r2SCAN, of the electrons alone, at long wavelengths gives hexagonal rubidium bromide (RbBr5) (space group P63/mmc, No. 194) a refractive index anisotropy (Δn) of 2.240 and a n of 2.530.